Simulation summary

monoclinic Li(H2SeO3)(HSeO3) (No. 7) by r2SCAN+D4 -> unit cell volume 253.2 Å³, number of atoms in the cell 24
tetragonal Y3Ag (No. 123) by HSE -> unit cell volume 117.4 Å³, number of formula units Z 1
rhombohedral InAlSeTe2 (No. 160) by rVV10 -> unit cell volume (hexagonal axes) 429.7 Å³, number of atoms in the cell 15
MgZnSe2 (I-42d) by BEEF-vdW -> unit cell volume 409.9 Å³, number of formula units Z 4
rhombohedral In4PAsSb2 (No. 160) by r²SCAN -> unit cell volume (hexagonal axes) 745.9 Å³, number of formula units Z 3
monoclinic SrZn2Cl4F2 (No. 12) by GGA-PBEsol -> unit cell volume 381.6 Å³, number of formula units Z 2, volume per atom 21.20 Å³
orthorhombic CdBeSSe (No. 31) by PET-OMat-S (machine-learned potential) -> unit cell volume (Z = 2) 170.3 Å³
Ti2TaWC4 (P2/m) by GGA-PBEsol -> unit cell volume 81.74 Å³, number of atoms in the cell 8
Ra2SmTaO6 (Fm-3m) by r²SCAN -> unit cell volume 644.0 Å³, number of formula units Z 4
cubic TiMo (No. 227) by r²SCAN -> unit cell volume (Z = 8) 254.2 Å³
tetragonal Ba3Zr2Te7 (No. 139) by SevenNet-0 (machine-learned potential) -> unit cell volume 905.3 Å³, number of formula units Z 2, volume per atom 37.72 Å³
orthorhombic BaLa2FeN4 (No. 63) by r²SCAN -> unit cell volume 567.4 Å³, number of atoms in the cell 32